Calculated properties

With r2SCAN, we obtain for ordered In₀.₈₇₅Ga₀.₁₂₅ [Fm3̄m, no. 225] an average Bader volume of In of 25.5 Å^3 and an average Bader volume of Ga of 23.4 Å^3.
Calculations on ZnPdY₆ [I4/mmm, no. 139] with r2SCAN yield a density of states at the Fermi energy of 0.98 per eV per atom.
With r2SCAN+rVV10 with HSE06 band edges, we obtain for the potassium vacancy in ZrKCsS₃ [C2/c, no. 15] (in the growth environment that most promotes this defect) (remark: further charges may be stable) a formation energy (E_F = E_g/2) of 0.37 eV.
Calculations on Cu₂MgSiS₂Se₂ [Fmm2, no. 42] with PBEsol yield a formation energy per atom of -0.6 eV atom⁻¹.
With HSE06, we obtain for BiRbO₂ [Pbcm, no. 57] a computed smallest direct band-gap energy E_g,dir of 3.78 eV.
With r2SCAN+rVV10, we obtain for LaPbRbBr₆ [P3̄1c, no. 163] a size of the Br NMR quadrupolar coupling C_Q of 65.2 MHz and a highest zero-field quadrupole resonance frequency of the Br nuclei of 36.6 MHz.
Calculations on C8H12Cu2O8P2 [P21/c] with r2SCAN+rVV10 yield a phosphorus 3p occupation number per atom of 1.3, an occupied P 3p band center relative to the valence band maximum of -6.00 eV, an oxygen 2p occupation number per atom of 5.1 and an occupied O 2p band center relative to the valence band maximum of -4.17 eV.
Calculations on ordered Ga₀.₇₅Al₀.₂₅N [Cm, no. 8] with r2SCAN yield a ⟨ε_static⟩ of 9.3, a mean polar optical phonon energy of 96 meV and a mean phonon frequency of 56 meV.
Calculations on Pd3MgCu2 [P-3m1] with HSEsol+SOC yield a V/N of 14 Å³ per atom.
Calculations on SnHgTl₂Te₄ [I4̄2m, no. 121] with r2SCAN+rVV10 and r2SCAN yield a maximum thickness-shear electromechanical coupling coefficient k² of 0.6 %, a largest effective e_31 of a substrate-clamped film of 0.17 C m⁻² and an energy harvesting figure of merit in the optimum orientation of 0.11 GPa.
With r2SCAN+U, we obtain for CrMnBa₂O₆ [C2/m, no. 12] a computed smallest direct band-gap energy E_g,dir of 0.85 eV.
With r2SCAN, we obtain for the Zn₂PdLi₆ (022̄1) surface [R3̄m, no. 166] a surface energy γ of 0.7 J/m^2.